Computed values

PtV3O9 (C2/c); r2SCAN meta-GGA; energy above hull (E_hull) 55 meV atom⁻¹; cohesive energy (E_coh) 5.54 eV atom⁻¹; density of states at the Fermi level 0.16 per eV per atom; band value of the electronic specific heat coefficient 4.9 mJ/(mol K²); crystallographic density Dx 4.17 g/cc; formation energy with SOC -2.067 eV atom⁻¹
tetragonal Ca2AuZn3Ge4 (P-4m2, tetragonal); r2SCAN meta-GGA; energy above hull (E_hull) 57 meV atom⁻¹; cohesive energy (E_coh) 3.14 eV atom⁻¹; density of states at the Fermi level 0.26 per eV per atom; band value of the electronic specific heat coefficient 6.0 mJ/(mol K²); crystallographic density Dx 6.54 g/cc; formation energy with SOC -0.391 eV atom⁻¹
orthorhombic SrAg3Al2 (Cmcm, orthorhombic); r2SCAN meta-GGA; energy above hull (E_hull) 1 meV atom⁻¹; cohesive energy (E_coh) 3.21 eV atom⁻¹; density of states at the Fermi level 0.35 per eV per atom; band value of the electronic specific heat coefficient 4.98 mJ/(mol K²); crystallographic density Dx 6.01 g/cc
NiVTe2 (Pmna); r²SCAN+rVV10; energy above hull (E_hull) 13 meV atom⁻¹; cohesive energy (E_coh) 4.12 eV atom⁻¹; density of states at the Fermi level 0.20 per eV per atom; band value of the electronic specific heat coefficient 1.92 mJ/(mol K²); crystallographic density Dx 6.92 g/cc; formation energy with SOC -0.401 eV atom⁻¹
Ni4GeSi (P4mm); r2SCAN meta-GGA; energy above hull (E_hull) 56 meV atom⁻¹; cohesive energy (E_coh) 4.88 eV atom⁻¹; density of states at the Fermi level 0.20 per eV per atom; band value of the electronic specific heat coefficient 2.88 mJ/(mol K²); crystallographic density Dx 7.96 g/cc
Nb3Se2 (I4/mmm); r²SCAN+rVV10; energy above hull (E_hull) 22 meV atom⁻¹; cohesive energy (E_coh) 5.87 eV atom⁻¹; density of states at the Fermi level 0.37 per eV per atom; band value of the electronic specific heat coefficient 4.40 mJ/(mol K²); crystallographic density Dx 7.42 g/cc
monoclinic Zr4PS5 (C2/m, monoclinic); r2SCAN meta-GGA; energy above hull (E_hull) 25 meV atom⁻¹; cohesive energy (E_coh) 5.85 eV atom⁻¹; density of states at the Fermi level 0.39 per eV per atom; band value of the electronic specific heat coefficient 9.1 mJ/(mol K²); crystallographic density Dx 4.36 g/cc
tetragonal MgTiAu4 (P4/mmm, tetragonal); r2SCAN meta-GGA; energy above hull (E_hull) 55 meV atom⁻¹; cohesive energy (E_coh) 3.80 eV atom⁻¹; density of states at the Fermi level 0.39 per eV per atom; band value of the electronic specific heat coefficient 5.46 mJ/(mol K²); crystallographic density Dx 13.84 g/cc; formation energy with SOC -0.476 eV atom⁻¹
Ag5Au6Sb (Immm); r2SCAN meta-GGA; energy above hull (E_hull) 47 meV atom⁻¹; cohesive energy (E_coh) 3.15 eV atom⁻¹; density of states at the Fermi level 0.26 per eV per atom; band value of the electronic specific heat coefficient 7.2 mJ/(mol K²); crystallographic density Dx 14.14 g/cc; formation energy with SOC -0.021 eV atom⁻¹
orthorhombic SrLaAu3 (Cmcm, orthorhombic); r2SCAN meta-GGA; energy above hull (E_hull) 13 meV atom⁻¹; cohesive energy (E_coh) 4.05 eV atom⁻¹; density of states at the Fermi level 0.49 per eV per atom; band value of the electronic specific heat coefficient 5.75 mJ/(mol K²); crystallographic density Dx 10.1 g/cc; formation energy with SOC -0.852 eV atom⁻¹
monoclinic Hf4In5Ga2 (P2/m, monoclinic); r2SCAN meta-GGA; energy above hull (E_hull) 90 meV atom⁻¹; cohesive energy (E_coh) 4.21 eV atom⁻¹; density of states at the Fermi level 0.35 per eV per atom; band value of the electronic specific heat coefficient 9.1 mJ/(mol K²); crystallographic density Dx 10.44 g/cc; formation energy with SOC -0.293 eV atom⁻¹
orthorhombic Mg14CrZn (Amm2, orthorhombic); r2SCAN meta-GGA; energy above hull (E_hull) 51 meV atom⁻¹; cohesive energy (E_coh) 1.77 eV atom⁻¹; density of states at the Fermi level 0.32 per eV per atom; band value of the electronic specific heat coefficient 12.0 mJ/(mol K²); crystallographic density Dx 2.22 g/cc